ScPtZn2 intermetallic in Fm-3m by DFT-r2SCAN -> net moment 0.00 μB/formula unit
Cr2O2(TeO3) in Ama2 by r²SCAN+U -> magnetic moment per formula unit 0.00 μB
DyCoSi in P4/nmm by DFT-r2SCAN (remark: another spin order may be lower) -> magnetic moment 4.81 μB per formula unit
Ni7O8 (nickel oxide) in C2/m by r²SCAN+U -> magnetic moment 0.00 μB per formula unit